At the PBEsol level, LiSrBi2Br (space group P4/nmm) (wavelength: 633, thickness: 10) shows a C* of 16, a solar absorptance of a flat surface of 35 %, a visible light transmission (VLT) at 10 nm film thickness of 73 %, a spectral width of the hyperbolic region of 1.32 eV and a polarization contrast in reflectance at 633 nm of 56 points.

According to r2SCAN, Sn3TaS2 (space group R3m) (wavelength: 633, thickness: 10) has a C* of 6, a solar absorptance of a flat surface of 26 %, a VLT of a 10 nm film of 23 % and a spectral width of the hyperbolic region of 0.63 eV.

At the PBE level, ScCu4Zn (space group F-43m) (wavelength: 633, thickness: 10) shows a C* of 7, a solar absorptance of a flat surface of 35 %, a visible light transmission (VLT) at 10 nm film thickness of 26 %, a spectral width of the hyperbolic region of 0.00 eV, a polarization contrast in reflectance at 633 nm of 0 points and a mean absorption cross section per unit volume of a small sphere in water at wavelengths from 400 to 700 nm of 17.4 μm² per μm³.

At the PBEsol level, CaPd2Ge2 (space group I4/mmm) (wavelength: 633, thickness: 10) shows a C* of 15, a solar absorptance of a flat surface of 39 %, a visible light transmission (VLT) at 10 nm film thickness of 49 %, a spectral width of the hyperbolic region of 0.00 eV and a polarization contrast in reflectance at 633 nm of 19 points.

According to r2SCAN, Ta2Nb3 (space group Fmmm) (wavelength: 827, thickness: 10) has a C* of 4, a solar absorptance of a flat surface of 31 %, a VLT of a 10 nm film of 29 % and a spectral width of the hyperbolic region of 0.00 eV.

According to r2SCAN, Lu2RhIr (space group Fm-3m) (wavelength: 633, thickness: 10) has a C* of 34, a solar absorptance of a flat surface of 36 %, a visible light transmission (VLT) at 10 nm film thickness of 46 %, a spectral width of the hyperbolic region of 0.00 eV and a polarization contrast in reflectance at 633 nm of 0 points.

According to PBEsol, Pd4CuAl3 (space group Im-3m) (wavelength: 633, thickness: 10) has a C* of 20, a solar absorptance of a flat surface of 31 %, a visible light transmission (VLT) at 10 nm film thickness of 50 %, a spectral width of the hyperbolic region of 0.00 eV and a polarization contrast in reflectance at 633 nm of 0 points.

According to r2SCAN+rVV10, BaRh2P2 (space group I4/mmm) (wavelength: 633, thickness: 10) has a C* of 4, a solar absorptance of a flat surface of 52 %, a visible light transmission (VLT) at 10 nm film thickness of 42 %, a spectral width of the hyperbolic region of 0.00 eV and a polarization contrast in reflectance at 633 nm of 5 points.